crystal  space group  method  result
LiY2Ir  Fm-3m  r2SCAN  distance between the nearest lithium and yttrium atoms 3.01 Å; distance between the nearest yttrium and iridium atoms 3.01 Å
V2MoSn  Ama2  r2SCAN  V/N 16 Å³ per atom